First-principles data

According to r2SCAN+rVV10, titanium nitride (001) on Sr-terminated strontium zirconate (101) (orthorhombic perovskite structure) (remark: this method failed a lab check: a work of adhesion's change between two substrates) has a work of separation of 1.00 J/m², a work of adhesion (at most twice the metal's surface energy) of 1.00 J/m² and a contact angle of 116 degrees.
At the r2SCAN+rVV10 level, a Ca5P3O12F(11-20)/lanthanum oxysulfide (0001) stack shows a work of separation of 0.74 J/m², a shortest distance across of 2.15 Å and an interface dipole of -0.70 eV.
At the r2SCAN+rVV10 level, a zirconium(10-10)/manganese telluride (10-12) stack (remark: this method failed a lab check: work of separation) shows a work of separation of 2.28 J/m².
At the r2SCAN+rVV10 level, an indium monoselenide (0001) (P6_3/mmc)/strontium dialuminate (100) stack shows a work of separation of 0.296 J/m², a shortest distance across of 2.91 Å and an interface dipole of 0.237 eV.
According to r2SCAN+rVV10, a hexagonal cadmium sulfide (10-10)/AgLaOS(001) stack has a work of separation of 0.837 J/m², a shortest distance across of 2.55 Å and an interface dipole of 0.614 eV.
According to r2SCAN+rVV10, a lithium chloride (100)/beryllium sulfide (110) stack has a work of separation of 0.193 J/m², a shortest distance across of 2.20 Å and an interface dipole of -0.709 eV.
According to r2SCAN+rVV10, a pentatungsten trisilicide (100)/zinc tungstate (010) stack (remark: this method failed a lab check: work of separation) has a work of separation of 1.58 J/m².
At the r2SCAN+rVV10 level, a hexagonal niobium nitride (10-10)/CuAl(001) stack shows a work of separation of 2.79 J/m², a shortest distance across of 1.91 Å and a contact potential of 1.56 eV.